Within r²SCAN, NaGdTiO4 [P4/nmm] is found to have an atomic volume of 13 A^3/atom.